DFT results

orthorhombic Mn3ClF5 (Cmmm, #65); r2SCAN+U shifted to the HSE06 gap; refractive index along the a axis at 589 nm: 1.58; refractive index at 589 nm for light polarized along b: 1.65; refractive index at 589 nm for light polarized along c: 1.62
triclinic KSn2MoF8 (P-1, #2); r2SCAN+U shifted to the HSE06 gap; refractive index at 589 nm for light polarized at 32° to a: 1.71; principal refractive index at 589 nm (34° from b): 1.76; refractive index n for 589 nm light polarised almost normal to the a–b plane: 2.00
monoclinic C10H12BN3O2 (Pc, #7); r2SCAN+rVV10 shifted to the HSE06 gap; refractive index at 589 nm for light polarized along c: 1.68; refractive index at 589 nm for light polarized along b: 1.83; refractive index along a* (λ = 589 nm): 2.06
monoclinic KYGeS4 (P21, #4); r2SCAN+rVV10 shifted to the HSE06 gap; refractive index n for 589 nm light polarised almost normal to the a–b plane: 2.23; refractive index at 589 nm for light polarized along b: 2.30; refractive index at 589 nm for light polarized at 3° to a: 2.35